## RbCrS2O8 [P-3]
r²SCAN results
unit-cell volume: 165.7 Å³
number of atoms in the cell: 12

## Sr3ZnS4 [P4/mmm]
r²SCAN results
cell volume (Z = 1): 202.0 Å³

## Sc2V [P-6m2]
GGA-PBEsol results
volume of the unit cell (3 atoms): 57.30 Å³

## MnCu3O4 [Fmmm]
HSE results
remark: doubtful
unit cell volume: 361.6 Å³
number of atoms in the cell: 32

## Ga2IClBr4 [P1]
rVV10 results
unit cell volume: 233.6 Å³
number of formula units Z: 1

## Mo6GeSi [Pm-3]
PET-MAD-S 1.6 (machine-learned potential) results
unit-cell volume: 118.9 Å³
number of formula units Z: 1

## Zn2HfGeO6 [P21/c]
r²SCAN results
unit cell volume (40 atoms): 494.0 Å³

## Sr2Cu3AgP4 [P-4m2]
r²SCAN results
unit cell volume: 176.4 Å³
number of formula units Z: 1